Calculated properties

| formula | symmetry | system | method | result |
|---|---|---|---|---|
| rhombohedral MnLi3NaN3 | R-3 | - | HSE | calculated bandgap E_g for a single spin orientation 3.71 eV |
| Li2SiO3 | Cmc21 | at 600 K | r²SCAN | wavenumber below which vibrational modes carry 50% of the heat current 98 cm-1; wavenumber below which vibrational modes carry 90% of the heat current 351 cm-1 |